Within DFT-r2SCAN, chalcopyrite CGSe in I-42d (temperature: 300 K) is found to have a cubic anharmonic force as a percentage of the harmonic force at classical thermal displacements of 21, a % of heat-carrying phonon scattering from 4ph processes of 15 and a tunnelling contribution as a percentage of thermal conductivity of 2.